DFT results

1. tetragonal HgAl₂Te₄ (I4̄, #82): PET-MAD-S 1.6 (machine-learned potential) average lattice thermal conductivity at room temperature 1.988 W m⁻¹ K⁻¹, lattice thermal conductivity perpendicular to the c axis at room temperature 2.015 W m⁻¹ K⁻¹, κph ∥ c at room temperature 1.933 W m⁻¹ K⁻¹, κl,avg (300 K, no isotope scattering) 2.004 W m⁻¹ K⁻¹
2. monoclinic TaS₂Cl₂ (C2/m, #12): r2SCAN+rVV10 net magnetization 0.00 μB/atom
3. cubic NbIrGe (F4̄3m, #216): PET-OMAD MLIP-predicted thermal pressure coefficient αK_T at room temperature 4.08 MPa/K
4. orthorhombic NiMn₂O₄ (Imma, #74), double counting: following, kelvin: 600: PBEsol+DMFT at 600 K, paramagnetic DMFT-calculated electronic gap of the paramagnet 2.5 eV, largest dynamically screened local magnetic moment along a single axis in the paramagnetic phase (DMFT) 4.8 Bohr magnetons, maximum DMFT instantaneous local moment √⟨m_z²⟩ 4.81 Bohr magnetons
5. GdVO4 (I41/a): r²SCAN ΔEf -3.23 eV/atom
6. Sr2Bi3Fe3O12 (P1): r²SCAN net magnetization 0.25 μB/atom
7. cubic YScCu₂ (Fm3̄m, #225): PET-OMAD-S (machine-learned potential) Hill shear modulus 29.41 GPa, aggregate Young's modulus Y (VRH) 78.65 GPa, maximum phonon frequency at Γ (simulation cell) 202.4 cm-1, formation energy referenced to the Pm3̄m phases of YCu and ScCu 22.48 meV/atom, Poisson's ratio (Voigt–Reuss–Hill average) 0.337, speed of sound (longitudinal, polycrystalline) 4.504 km s⁻¹
8. Sc6InSnC2 (Fm-3m): LDA cell volume per atom 17.6 Å3/atom
9. SrLa2H4O2 (I4/mmm): r²SCAN calculated band gap 2.09 eV
10. trigonal PbBeF₄ (P3₂21, #154): GGA-PBE ρ_calc 4.67 g/cm³, energy relative to competing phases -15 meV/atom, E_coh 4.71 eV/atom
11. trigonal In₂SeS (P3̄m1, #164), 2D sheet, N = 2 layers: PBE+D3(BJ) energy of cleavage 0.29 J/m²
12. triclinic CdAlCl₄ (P1̄, #2): HSE calculated minimum vertical gap between the valence and conduction bands 4.14 eV
13. tetragonal Y₂Rh₂In (P4/mbm, #127): r²SCAN ρ_calc 7.85 g/cm³, E_coh 5.11 eV/atom, Fermi-level density of states 0.54 per eV per atom
14. tetragonal RbFeMoF₆ (I4̄m2, #119): r2SCAN+U net magnetization 0.00 μB/atom
15. hexagonal GdPtP (P6̄m2, #187): r²SCAN largest atomic magnetic moment 7.09 Bohr magnetons, μ0M 1.45 T, magnitude of the spin polarisation of the Fermi-level density of states 16 %, lowest energy among non-FM spin configurations, referenced to FM 21 meV per magnetic atom
16. cubic TiNi₂Pt (Fm3̄m, #225): SevenNet-0 (machine-learned potential) (remark: doubtful: the cell is unstable against strain in DFT) elastic stiffness coefficient c11 143.3 GPa, elastic stiffness coefficient c12 183.9 GPa, elastic stiffness coefficient c44 -18.79 GPa